Simulation summary

## YTl2NaCl6 (space group R-3, No. 148)
r2SCAN+rVV10 results
shortest Y–Cl bond length: 2.62 Å
shortest Na–Cl bond length: 2.71 Å
shortest Tl–Cl bond length: 3.17 Å

## Mg23Y6Se (space group Fm-3m, No. 225)
DFT-r2SCAN results
shortest Y–Se bond length: 2.88 Å
shortest Mg–Mg bond length: 2.91 Å

## Na2CuBr4 (space group C2/m)
r2SCAN+U+rVV10 results
shortest Cu–Br bond length: 2.44 Å
shortest Na–Br bond length: 2.86 Å

## Ag3F4 (space group R-3m, No. 166)
r2SCAN+rVV10 results
shortest Ag–F bond length: 2.20 Å